{"compound": "MgNiPtGa", "space_group": "I-4m2", "method": "DFT-r2SCAN", "absorption cross section per unit volume of a small sphere in water from 400 to 700 nm [μm²/μm³]": 18, "absorption cross section per unit volume of a small sphere in water from 700 to 1350 nm [μm²/μm³]": 5.4}
{"compound": "TiCu₂Au₃", "space_group": "P4/mmm", "method": "DFT-r2SCAN", "avg. Im ε_inter for λ from 800 to 2500 nm": 40}
{"compound": "K₃Mg₂HgF₉", "space_group": "P3̄m1", "method": "DFT-r2SCAN", "average Bader charge of K [e]": 0.90, "average Bader charge of Mg [e]": 1.79, "average Bader charge of Hg [e]": 1.32, "average Bader charge of F [e]": -0.85}
{"compound": "HfVSeTe₃", "space_group": "Pm", "system": "fixed HfNbSeTe₃ cell", "method": "optB86b-vdW", "DOS near EF (about ±0.2 eV) [states/eV per atom]": 0.515, "spin polarisation near the Fermi level [%]": 63.71, "largest on-site spin moment [μ_B]": 1.426}